r2SCAN+rVV10 run on C2/m Pt3Si(11-1) on P42/mnm TaO2(100) finished: ideal work of separation = 2.10 J/m², minimum atom–atom distance between film and substrate = 1.70 Å, contact potential difference Φ(film) − Φ(substrate) = 0.928 eV
r2SCAN+rVV10 run on P6_3/mmc InGaO3 (10-12) on top of Pmn2_1 Ag3PS4 (100) finished: ideal work of separation = 0.798 J/m², minimum atom–atom distance between film and substrate = 2.08 Å, interfacial dipole = 0.725 eV
r2SCAN+rVV10 run on Pa-3 PdSb2 (110) on top of Fm-3m CaF2 (110) (remark: this method failed a lab check: work of separation) finished: ideal work of separation = 0.47 J/m²
r2SCAN+rVV10 run on Pt3Sn(111) on Sc2Si2O7(111) (thortveitite structure) (remark: this method failed a lab check: a work of adhesion's change between two substrates) finished: ideal work of separation = 0.82 J/m², effective work of adhesion min(W_sep, 2γ_metal) = 0.82 J/m², contact angle = 121 deg
r2SCAN+rVV10 run on C2/m NbSb2 (001) on top of I4/mmm Bi2O2Se (112) (remark: this method failed a lab check: work of separation) finished: ideal work of separation = 2.10 J/m²
r2SCAN+rVV10 run on P6_3/mmc Zr (0001) on top of P4_2/mnm GeO2 (110) (remark: this method failed a lab check: work of separation) finished: ideal work of separation = 3.22 J/m²
r2SCAN+rVV10 run on P-6m2 TaN (10-10) on top of P6_3/mcm Ti5Si3 (10-10) finished: ideal work of separation = 3.89 J/m², minimum atom–atom distance between film and substrate = 1.93 Å, contact potential difference Φ(film) − Φ(substrate) = 1.73 eV
r2SCAN+rVV10 run on P4/mmm SrNb4O6(001) on P63mc KSnAs(10-10) (remark: this method failed a lab check: work of separation) finished: ideal work of separation = 0.85 J/m²
r2SCAN+rVV10 run on Pm-3m RuAl (110) on top of Pm-3m NiAl (110), coincidence cell 2 finished: ideal work of separation = 4.18 J/m², minimum atom–atom distance between film and substrate = 2.50 Å, contact potential difference Φ(film) − Φ(substrate) = -0.0298 eV
r2SCAN+rVV10 run on R-3c Al2O3 (11-23) on top of Fm-3m RbI (100) finished: ideal work of separation = 0.77 J/m², minimum atom–atom distance between film and substrate = 2.63 Å, interfacial dipole = 0.78 eV
r2SCAN+rVV10 run on Pmn21 Te2SO7(110) on P63mc MgTe(10-10) finished: ideal work of separation = 0.602 J/m², minimum atom–atom distance between film and substrate = 1.97 Å, interfacial dipole = -0.442 eV
r2SCAN+rVV10 run on I4/mmm Hf3Te2 (001) on top of Fm-3m LaH2 (110) finished: ideal work of separation = 0.890 J/m², minimum atom–atom distance between film and substrate = 3.13 Å, contact potential difference Φ(film) − Φ(substrate) = 2.35 eV
r2SCAN+rVV10 run on R-3m KNdTe2 (10-11) on top of F-43m InP (110) finished: ideal work of separation = 0.37 J/m², minimum atom–atom distance between film and substrate = 2.87 Å, interfacial dipole = -1.01 eV
r2SCAN+rVV10 run on P4/nmm PaAs2 (001) on top of P-4m2 AlInAs2 (100) [zincblende (110)] (remark: this method failed a lab check: work of separation) finished: ideal work of separation = 1.11 J/m²
r2SCAN+rVV10 run on Mg (0001)/TiN (001) finished: ideal work of separation = 1.08 J/m², effective work of adhesion min(W_sep, 2γ_metal) = 1.08 J/m², contact angle = 51 deg, interface distance d_int = 2.41 Å
r2SCAN+rVV10 run on Aem2 Bi2TeO5 (100) on top of P6_3/mmc MoSe2 (0001) finished: ideal work of separation = 0.331 J/m², minimum atom–atom distance between film and substrate = 3.28 Å, interfacial dipole = -0.0575 eV
r2SCAN+rVV10 run on Ag (111)/La-terminated La2SiO5 (010) (remark: this method failed a lab check: a work of adhesion's change between two substrates) finished: ideal work of separation = 0.650 J/m², effective work of adhesion min(W_sep, 2γ_metal) = 0.651 J/m², contact angle = 118 deg
r2SCAN+rVV10 run on Sb (0001)/baddeleyite-type HfO2 (−111) (remark: this method failed a lab check: a work of adhesion's change between two substrates) finished: ideal work of separation = 0.44 J/m², effective work of adhesion min(W_sep, 2γ_metal) = 0.44 J/m², contact angle = 63 deg
r2SCAN+rVV10 run on Bi (0001)/Mo2C (111) finished: ideal work of separation = 1.92 J/m², effective work of adhesion min(W_sep, 2γ_metal) = 0.62 J/m², contact angle = 0 deg, interface distance d_int = 1.42 Å
r2SCAN+rVV10 run on Pm-3m FeRh(110) on C2/m SrBi2O4(100) (remark: this method failed a lab check: work of separation) finished: ideal work of separation = 1.01 J/m²
r2SCAN+rVV10 run on F-43m AlAs(110) on Pnma GeSe(100) finished: ideal work of separation = 0.36 J/m², minimum atom–atom distance between film and substrate = 2.67 Å, interfacial dipole = 0.31 eV
r2SCAN+rVV10 run on Ia-3 Mg3P2(110) on I4/mmm Bi2O2Se(103) finished: ideal work of separation = 1.36 J/m², minimum atom–atom distance between film and substrate = 1.93 Å, interfacial dipole = -0.04 eV
r2SCAN+rVV10 run on Pa-3 PtP2(100) on I4/mmm Ba2SnO4(001) finished: ideal work of separation = 0.831 J/m², minimum atom–atom distance between film and substrate = 1.62 Å, interfacial dipole = 4.42 eV
r2SCAN+rVV10 run on P-1 HfZrO4 (001) [baddeleyite (001)] on top of Pbca HfO2 (010) finished: ideal work of separation = 3.40 J/m², minimum atom–atom distance between film and substrate = 2.03 Å, interfacial dipole = 0.19 eV